Computed values

* Rb<sub>3</sub>Ag (P2<sub>1</sub>/m, #11), spin-orbit: if heavy: r²SCAN with the coupling to phonons r2SCAN electronic specific heat coefficient γ, including any spin-orbit correction 5.57 mJ/(mol K²)
* NiPtSi<sub>2</sub> (P2<sub>1</sub>/m, #11): Eliashberg theory (on r²SCAN's linear response, with PBEsol's spin-orbit correction) r2SCAN electronic specific heat coefficient γ, including any spin-orbit correction 5.43 mJ/(mol K²), T<sub>c</sub> (anisotropic Eliashberg, r2SCAN, any SOC correction included) 0.6 K, electron-phonon coupling strength 0.43, superconducting critical temperature T<sub>c</sub> from the isotropic Eliashberg equations 0.6 K, clean-limit London penetration depth (r2SCAN, with any spin-orbit correction) 51 nm, intrinsic coherence length ξ<sub>0</sub> 908 nm
* ScAlGe (Cmcm, #63): r²SCAN with the coupling to phonons r2SCAN electronic specific heat coefficient γ, including any spin-orbit correction 3.03 mJ/(mol K²)
* Ti<sub>3</sub>AlN (Cmcm, #63): r²SCAN with the coupling to phonons r2SCAN electronic specific heat coefficient γ, including any spin-orbit correction 8.52 mJ/(mol K²)
* tetratin triphosphide (R-3m, #166): Eliashberg theory (on r²SCAN's linear response, with PBEsol's spin-orbit correction) r2SCAN electronic specific heat coefficient γ, including any spin-orbit correction 6.67 mJ/(mol K²), T<sub>c</sub> (anisotropic Eliashberg, r2SCAN, any SOC correction included) 0.9 K, electron-phonon coupling strength 0.47, superconducting critical temperature T<sub>c</sub> from the isotropic Eliashberg equations 0.8 K, clean-limit London penetration depth (r2SCAN, with any spin-orbit correction) 51 nm, r2SCAN superconducting coherence length in the clean limit, including any spin-orbit correction 985 nm
* Y<sub>3</sub>AlSi<sub>5</sub> (P-62m, #189), spin-orbit: if heavy: r²SCAN with the coupling to phonons r2SCAN electronic specific heat coefficient γ, including any spin-orbit correction 15.72 mJ/(mol K²)
* Zr<sub>4</sub>BN<sub>3</sub> (Pm-3m, #221): r²SCAN with the coupling to phonons r2SCAN electronic specific heat coefficient γ, including any spin-orbit correction 8.80 mJ/(mol K²)
* RbMnN<sub>2</sub> (Fd-3m, #227): r²SCAN with the coupling to phonons r2SCAN electronic specific heat coefficient γ, including any spin-orbit correction 7.24 mJ/(mol K²)
* ThSi2-type BaGe2 (I41/amd), spin-orbit: if heavy: r²SCAN with the coupling to phonons r2SCAN electronic specific heat coefficient γ, including any spin-orbit correction 5.10 mJ/(mol K²)
* Sc<sub>2</sub>Tc<sub>2</sub>C<sub>3</sub> (C2/m, #12), spin-orbit: if heavy: r²SCAN with the coupling to phonons r2SCAN electronic specific heat coefficient γ, including any spin-orbit correction 9.32 mJ/(mol K²)
* Sr10Bi4O3 (I4/mmm): Eliashberg theory (on r²SCAN's linear response, with PBEsol's spin-orbit correction) r2SCAN electronic specific heat coefficient γ, including any spin-orbit correction 19.65 mJ/(mol K²), T<sub>c</sub> (anisotropic Eliashberg, r2SCAN, any SOC correction included) 0.0 K, r2SCAN electron-phonon coupling constant λ including any spin-orbit correction 0.30, T<sub>c</sub> (iso. Eliashberg, r2SCAN, incl. any SOC correction) 0.0 K, product λ⟨ω²⟩ of EPC constant and mean square phonon frequency 65.8 meV², Allen-Dynes logarithmic average frequency ω<sub>ln</sub> (r2SCAN, any SOC correction included) 9.3 meV
* CaMg4Sn2 (P42/mnm): Eliashberg theory (on r²SCAN's linear response, with PBEsol's spin-orbit correction) r2SCAN electronic specific heat coefficient γ, including any spin-orbit correction 10.48 mJ/(mol K²), T<sub>c</sub> (anisotropic Eliashberg, r2SCAN, any SOC correction included) 1.6 K, electron-phonon coupling strength 0.56, superconducting critical temperature T<sub>c</sub> from the isotropic Eliashberg equations 1.4 K, r2SCAN Fermi-surface spread of the superconducting gap Δ<sub>k</sub>, including any spin-orbit correction 33 %, clean-limit London penetration depth (r2SCAN, with any spin-orbit correction) 87 nm
* In4As3Se (I-42m): r²SCAN with the coupling to phonons r2SCAN electronic specific heat coefficient γ, including any spin-orbit correction 6.44 mJ/(mol K²)
* Pt<sub>7</sub>Cu (Fm-3m, #225): Eliashberg theory (on r²SCAN's linear response, with PBEsol's spin-orbit correction) r2SCAN electronic specific heat coefficient γ, including any spin-orbit correction 33.97 mJ/(mol K²), T<sub>c</sub> (anisotropic Eliashberg, r2SCAN, any SOC correction included) 1.0 K, electron-phonon coupling strength 0.479, T<sub>c</sub> (iso. Eliashberg, r2SCAN, incl. any SOC correction) 0.7 K, clean-limit London penetration depth (r2SCAN, with any spin-orbit correction) 39 nm, r2SCAN superconducting coherence length in the clean limit, including any spin-orbit correction 555 nm
* CaLaPt2 (Amm2): Eliashberg theory (on r²SCAN's linear response, with PBEsol's spin-orbit correction) r2SCAN electronic specific heat coefficient γ, including any spin-orbit correction 6.13 mJ/(mol K²), T<sub>c</sub> (anisotropic Eliashberg, r2SCAN, any SOC correction included) 0.0 K, r2SCAN electron-phonon coupling constant λ including any spin-orbit correction 0.30, T<sub>c</sub> (iso. Eliashberg, r2SCAN, incl. any SOC correction) 0.0 K, product λ⟨ω²⟩ of EPC constant and mean square phonon frequency 38.7 meV², Allen-Dynes logarithmic average frequency ω<sub>ln</sub> (r2SCAN, any SOC correction included) 9.5 meV
* Sc<sub>4</sub>Se<sub>3</sub>S (Cmmm, #65): r²SCAN with the coupling to phonons r2SCAN electronic specific heat coefficient γ, including any spin-orbit correction 14.69 mJ/(mol K²)
* Mg<sub>6</sub>NiRh<sub>5</sub> (Immm, #71): r²SCAN with the coupling to phonons r2SCAN electronic specific heat coefficient γ, including any spin-orbit correction 14.13 mJ/(mol K²)
* Sc4O3N (Pm-3m), spin-orbit: if heavy: r²SCAN with the coupling to phonons r2SCAN electronic specific heat coefficient γ, including any spin-orbit correction 9.68 mJ/(mol K²)
* Sr<sub>2</sub>Ni<sub>3</sub>Si<sub>2</sub> (Pmma, #51): r²SCAN with the coupling to phonons r2SCAN electronic specific heat coefficient γ, including any spin-orbit correction 16.18 mJ/(mol K²)
* ZrNbC2 (R-3m): r²SCAN with the coupling to phonons r2SCAN electronic specific heat coefficient γ, including any spin-orbit correction 4.67 mJ/(mol K²)
* Y<sub>2</sub>Pt<sub>3</sub>Cu (P6<sub>3</sub>/mmc, #194): Eliashberg theory (on r²SCAN's linear response, with PBEsol's spin-orbit correction) r2SCAN electronic specific heat coefficient γ, including any spin-orbit correction 8.34 mJ/(mol K²), T<sub>c</sub> (anisotropic Eliashberg, r2SCAN, any SOC correction included) 0.0 K, r2SCAN electron-phonon coupling constant λ including any spin-orbit correction 0.33, T<sub>c</sub> (iso. Eliashberg, r2SCAN, incl. any SOC correction) 0.0 K, product λ⟨ω²⟩ of EPC constant and mean square phonon frequency 59.7 meV², Allen-Dynes logarithmic average frequency ω<sub>ln</sub> (r2SCAN, any SOC correction included) 11.2 meV
* TiNbB (Cmcm), spin-orbit: if heavy: r²SCAN with the coupling to phonons r2SCAN electronic specific heat coefficient γ, including any spin-orbit correction 11.74 mJ/(mol K²)
* Cu3AgBe2 (Imm2, orthorhombic), spin-orbit: if heavy: r²SCAN with the coupling to phonons r2SCAN electronic specific heat coefficient γ, including any spin-orbit correction 5.59 mJ/(mol K²)
* Sc<sub>3</sub>BC<sub>3</sub> (Cmcm, #63), spin-orbit: if heavy: r²SCAN with the coupling to phonons r2SCAN electronic specific heat coefficient γ, including any spin-orbit correction 3.46 mJ/(mol K²)